Ti2NiB3 (R-3m) by the RPA on formation and cohesion (on r²SCAN's orbitals) (remark: from hcp Ti) -> RPA formation energy -0.74 eV atom⁻¹
ordered Ni3Ge0.5Si0.5 (P4/mmm) by the RPA on formation and cohesion (on r²SCAN's orbitals) -> RPA formation energy -0.30 eV atom⁻¹, cohesive energy in the random-phase approximation 4.54 eV atom⁻¹
Sc2RhIr4AlB2 (P4/mbm) by the RPA on formation and cohesion (on r²SCAN's orbitals) -> RPA formation energy -0.96 eV atom⁻¹, cohesive energy in the random-phase approximation 6.66 eV atom⁻¹
Mg3BN3 (magnesium boron nitride) (P63/mmc) by the RPA on formation and cohesion (on r²SCAN's orbitals) -> RPA formation energy -1.01 eV atom⁻¹, cohesive energy in the random-phase approximation 4.44 eV atom⁻¹